Simulation summary

When cubic VTa₃C₄ [Pm-3m] is calculated with DFT (PBEsol), the net magnetic moment μ is 0.00 μ_B/atom.
When monoclinic UNiRbS₄ [P2₁/m] is calculated with r2SCAN meta-GGA, the net magnetic moment μ is 0.00 μ_B/atom.
When CeBiSe2F2 [R-3m] is calculated with r2SCAN meta-GGA, the net magnetic moment μ is 0.17 μ_B/atom.
When trigonal manganese gallate [P-3m1] is calculated with HSE06 hybrid DFT (remark: not the ground state), the net magnetic moment μ is 0.71 μ_B/atom.
We ran r2SCAN+rVV10 on Sr3Bi4O9 [P1] and found that its net magnetic moment μ is 0.00 μ_B/atom.
We ran HSE06 hybrid DFT on a (110)-oriented orthorhombic Ni₃Co₄Ru surface [Pmm2] (8.1 Å thin film) and found that its net magnetic moment μ is 1.52 μ_B/atom.
We ran LAK on tetragonal PtPdFe₂ [I-4m2] and found that its net magnetic moment μ is 1.78 μ_B/atom.
When tetragonal TcMg₂ [P4/nmm] is calculated with r2SCAN meta-GGA, the net magnetic moment μ is 0.00 μ_B/atom.
When tetragonal ordered Sc₃Ga₀.₂₅Al₀.₇₅ [P4/mmm] is calculated with r2SCAN meta-GGA, the net magnetic moment μ is 0.44 μ_B/atom.
We ran r2SCAN+rVV10 on tetragonal SnGa₂ZnRu₄ [P4/mmm] (remark: the magnetic order is undecided) and found that its net magnetic moment μ is 0.11 μ_B/atom.
When rhombohedral Zn₃Be₁₄Cu₆Sc₆ [R-3m] is calculated with r2SCAN meta-GGA, the net magnetic moment μ is 0.00 μ_B/atom.
We ran r2SCAN meta-GGA on cubic NbSc₃P₄ [Pm-3m] and found that its net magnetic moment μ is 0.00 μ_B/atom.
We ran r2SCAN meta-GGA on orthorhombic ScSi₃N₅ [Pbca] and found that its net magnetic moment μ is 0.00 μ_B/atom.
We ran r2SCAN meta-GGA on rhombohedral Co₁₂ScB₆ [R-3m] and found that its net magnetic moment μ is 0.51 μ_B/atom.
When Fe3Co [Cmcm] is calculated with r2SCAN meta-GGA, the net magnetic moment μ is 2.44 μ_B/atom. Experiment gives Fe3Co (phase not stated) a saturation moment per atom of 2.5 μB (approximate peak value of Fe-Co alloys near this composition).
We ran r2SCAN meta-GGA on tetragonal GaAgFe [P4/nmm] and found that its net magnetic moment μ is 0.80 μ_B/atom.